Computed values

tetragonal Rb₂KTeF (No. 123) by DFT-PBEsol => lowest optical-branch frequency at the BZ center (negative for an imaginary mode) 50.99 cm⁻¹, ⟨ε_∞⟩ 3.835, static refractive index n(0) averaged over directions 1.958, n_e − n_o -0.003
cubic Ga₃RuTm (No. 221) by DFT (r2SCAN) => C_abs/V of a small sphere in water (400–700 nm) 13 μm²/μm³, C_abs/V of a small sphere in water (700–1350 nm) 4.8 μm²/μm³
MgIrCuAl (F-43m) by hybrid DFT (HSE06) => lowest optical-branch frequency at the BZ center (negative for an imaginary mode) 122.9 cm⁻¹
cubic AlOsMoLi (No. 216) by DFT (r2SCAN) => d_NN(Li–Mo) 2.61 Å, d_NN(Mo–Os) 2.61 Å, d_NN(Os–Al) 2.61 Å
monoclinic Sn₇Cu₂Sr₆ (No. 12) by DFT (r2SCAN) (remark: metallic, and in good metals electrons carry most of the heat) => bulk-to-shear modulus ratio 1.55, longitudinal speed of sound 3.76 km s⁻¹, transverse acoustic velocity 2.22 km s⁻¹, mean sound velocity v_m 2.46 km s⁻¹, Debye characteristic temperature 235 K, κ_min 0.47 W/(m·K)
maricite-type VMgAgO₄, molybdenum at the vanadium position by r2SCAN with HSE06 band edges (remark: further charges may be stable) => full width at half maximum of the emission band at 300 K for hole capture at charge 0 0.61 eV
Nd3Ac5O12 (P3m1) by DFT (r2SCAN) (remark: 4f moments left out) => net magnetic moment μ 0.00 Bohr magnetons per atom
triclinic Ca₂Se₃O₈ (No. 2), at 300 K by DFT (r2SCAN) => median mean free path of heat-carrying phonons 20 nm, median heat-carrier speed 2.2 km s⁻¹, median lifetime of the phonons responsible for heat conduction 7.7 ps